Computed values

We ran r2SCAN on BaIn11Sn (space group C2/m) and found that its E_above_hull is 72 meV atom⁻¹, its atomisation energy per atom is 2.57 eV/atom, its DOS at the Fermi level is 0.49 per eV per atom, its γ$_{bare}$ is 14.9 mJ/(mol K²), its mass per unit volume is 6.84 g cm⁻³ and its formation energy E$_f$ calculated with spin–orbit coupling (SOC) is -0.130 eV/atom.

We ran r2SCAN+rVV10 on tetragonal SnCd$_2$GeAs$_4$ (space group I$\bar{4}$2m) and found that its E_above_hull is 43 meV atom⁻¹, its atomisation energy per atom is 2.92 eV/atom, its DOS at the Fermi level is 0.04 per eV per atom, its γ$_{bare}$ is 0.80 mJ/(mol K²), its mass per unit volume is 5.62 g cm⁻³ and its formation energy E$_f$ calculated with spin–orbit coupling (SOC) is -0.113 eV/atom.

We ran PBEsol+DMFT on monoclinic CrMoAs$_2$P$_2$ (space group Cm) and found that its γ$_{el}$ is 6.204 mJ/(mol K²).

When C10H8BrS8 (space group C2/c) is calculated with r2SCAN+rVV10, the E_above_hull is 196 meV atom⁻¹, the atomisation energy per atom is 4.42 eV/atom, the DOS at the Fermi level is 0.06 per eV per atom, the γ$_{bare}$ is 4.0 mJ/(mol K²) and the mass per unit volume is 2.06 g cm⁻³.

When monoclinic PdLaSr (space group C2/m) is calculated with r2SCAN, the E_above_hull is 80 meV atom⁻¹, the atomisation energy per atom is 3.76 eV/atom, the DOS at the Fermi level is 0.74 per eV per atom, the γ$_{bare}$ is 5.25 mJ/(mol K²) and the mass per unit volume is 5.44 g cm⁻³.

We ran PET-OMAD-S (machine-learned potential) on tetragonal BiAsO$_4$ (bismuth arsenate) (space group I4$_1$/a) and found that its frequency of the lowest Γ-point optical mode (negative values denote imaginary frequencies) is 80.25 cm-1, its average linear thermal expansion coefficient at room temperature is 9.572 ×10⁻⁶ K⁻¹, its Grüneisen constant γ at room temperature is 1.489, its isobaric heat capacity at room temperature is 117.42 J/(mol K) and its absolute entropy at 298.15 K is 134.58 J/(mol K). When BiAsO4 (phase not stated) is measured, the heat capacity is 121.12 J/(mol K) (298.15 K) and the standard entropy is 168.07 J/(mol K) (298.15 K).

We ran r2SCAN on tetragonal AlIr$_2$Mg (space group P4/mmm) and found that its E_above_hull is 20 meV atom⁻¹, its atomisation energy per atom is 5.64 eV/atom, its DOS at the Fermi level is 0.25 per eV per atom, its γ$_{bare}$ is 2.36 mJ/(mol K²), its mass per unit volume is 13.01 g cm⁻³ and its formation energy E$_f$ calculated with spin–orbit coupling (SOC) is -0.721 eV/atom.

We ran r2SCAN on tetragonal Al$_2$Ga$_2$Ca (space group I4/mmm) and found that its constant-volume heat capacity (Cv, 50 K) is 30.5 J/(mol K), its constant-volume heat capacity (Cv, 100 K) is 73.0 J/(mol K), its constant-volume heat capacity (Cv, 200 K) is 106.5 J/(mol K), its constant-volume heat capacity (Cv, 298 K) is 116.0 J/(mol K), its constant-volume heat capacity (Cv, 600 K) is 122.5 J/(mol K) and its constant-volume heat capacity (Cv, 1000 K) is 124.0 J/(mol K).

When monoclinic NaLiNiPO$_4$F (space group P2$_1$/c) is calculated with r2SCAN+U, the constant-volume heat capacity (Cv, 50 K) is 20.7 J/(mol K), the constant-volume heat capacity (Cv, 100 K) is 65.7 J/(mol K), the constant-volume heat capacity (Cv, 200 K) is 127.8 J/(mol K), the constant-volume heat capacity (Cv, 298 K) is 161.1 J/(mol K), the constant-volume heat capacity (Cv, 600 K) is 200.7 J/(mol K) and the constant-volume heat capacity (Cv, 1000 K) is 215.1 J/(mol K).

We ran r2SCAN on Nb4Mo2C3As3 (space group C2/c) and found that its E_above_hull is 46 meV atom⁻¹, its atomisation energy per atom is 6.24 eV/atom, its DOS at the Fermi level is 0.49 per eV per atom, its γ$_{bare}$ is 13.8 mJ/(mol K²) and its mass per unit volume is 8.14 g cm⁻³.

When delta-WN (space group P-6m2) is calculated with r2SCAN, the average linear thermal expansion coefficient at room temperature is 9.511 ×10⁻⁶ K⁻¹, the Grüneisen constant γ at room temperature is 3.321, the isobaric heat capacity at room temperature is 43.50 J/(mol K) and the absolute entropy at 298.15 K is 51.00 J/(mol K).

When cubic CrSi (chromium monosilicide) (space group P2$_1$3) is calculated with r2SCAN, the vib. entropy (50 K) is 1.2 J/(mol K), the vib. entropy (100 K) is 8.0 J/(mol K), the vib. entropy (200 K) is 26.8 J/(mol K), the vib. entropy (298 K) is 42.6 J/(mol K), the vib. entropy (600 K) is 74.6 J/(mol K) and the vib. entropy (1000 K) is 99.4 J/(mol K). Experiment gives it a standard entropy of 10.5 cal/(mol K) (298 K).

We ran r2SCAN on rhombohedral HgSrO$_2$ (space group R$\bar{3}$m) and found that its vib. entropy (50 K) is 20.0 J/(mol K), its vib. entropy (100 K) is 48.0 J/(mol K), its vib. entropy (200 K) is 92.4 J/(mol K), its vib. entropy (298 K) is 124.4 J/(mol K), its vib. entropy (600 K) is 188.0 J/(mol K) and its vib. entropy (1000 K) is 237.6 J/(mol K).

When hexagonal Ti$_4$C$_2$SbS (space group P$\bar{6}$m2) is calculated with r2SCAN, the E_above_hull is 8 meV atom⁻¹, the atomisation energy per atom is 6.03 eV/atom, the DOS at the Fermi level is 0.43 per eV per atom, the γ$_{bare}$ is 8.08 mJ/(mol K²), the mass per unit volume is 5.60 g cm⁻³ and the formation energy E$_f$ calculated with spin–orbit coupling (SOC) is -1.095 eV/atom.

When orthorhombic Mg$_6$YLa$_5$ (space group Cmmm) is calculated with r2SCAN, the E_above_hull is 4 meV atom⁻¹, the atomisation energy per atom is 2.96 eV/atom, the DOS at the Fermi level is 1.00 per eV per atom, the γ$_{bare}$ is 28.3 mJ/(mol K²) and the mass per unit volume is 4.16 g cm⁻³.

When monoclinic Ba$_6$ON$_2$F$_3$ (space group C2/m) is calculated with r2SCAN, the E_above_hull is 39 meV atom⁻¹, the atomisation energy per atom is 4.55 eV/atom, the DOS at the Fermi level is 0.20 per eV per atom, the γ$_{bare}$ is 5.8 mJ/(mol K²) and the mass per unit volume is 5.76 g cm⁻³.